{"compound": "V3Re2Al", "space_group": "P4/mmm", "method": "r2SCAN", "total magnetic moment per atom [μ_B/atom]": 0.31}
{"compound": "Mn2TaP2", "space_group": "I4/mmm, tetragonal", "method": "LDA (VWN)", "electronic density of states near the Fermi level (within about 0.2 eV) [states/eV per atom]": 0.926}